Calculated properties

We ran HSE06 hybrid DFT on the (21-32) surface of SrCa2O3 (space group P-3m1) (ending in SrCa2O3 over SrCa2O3, from the bulk band edges) and found that its surface electron affinity is -0.19 eV.
When ScAgSi (space group Pnma) is calculated with r2SCAN meta-GGA, the field gradient Vzz (Si) is 2.99 ×10²¹ V/m² and the field gradient's asymmetry (Si) is 0.28.
When CoRh$_3$Zn$_2$ (space group P4/mmm) is calculated with r2SCAN meta-GGA, the colour CIELAB (L*) is 82, the colour CIELAB (a*) is -1, the colour CIELAB (b*) is 1 and the colour CIELAB (C*) is 2.
We ran r2SCAN+DMFT at 600 K with no U on the anions on GeNi$_7$O$_{12}$ (space group P1) and found that its photon energy at which an insulator's absorption reaches 5 per μm by DMFT is 0.8 eV, its solar absorptance of a 200 nm film by DMFT is 91 %, its absorption coefficient at 633 nm by DMFT is 26.1 per μm and its reflectance at 633 nm by DMFT is 31 %.
We ran r2SCAN meta-GGA on Ba2Pt4CuSb3 (space group P-4m2) and found that its formation energy is -0.80 eV per atom.
We ran r2SCAN meta-GGA on Sb$_2$SnZr$_5$ (space group I4/mcm) and found that its reflectance (450 nm) is 40 %, its reflectance (550 nm) is 44 %, its reflectance (633 nm) is 49 % and its reflectance (650 nm) is 50 %.
We ran r2SCAN+rVV10 on AgBaS$_4$Ta (space group P2$_1$/m) and found that its elastic constant (C11) is 72.6 GPa, its elastic constant (C12) is 18.1 GPa, its elastic constant (C13) is 33.5 GPa, its elastic constant (C22) is 33.0 GPa, its elastic constant (C23) is 14.0 GPa and its elastic constant (C33) is 75.9 GPa.
We ran r2SCAN meta-GGA on Ga$_7$Ir$_3$ (space group Im$\bar{3}$m) and found that its reflectance (450 nm) is 35 %, its reflectance (550 nm) is 28 %, its reflectance (633 nm) is 35 % and its reflectance (650 nm) is 40 %.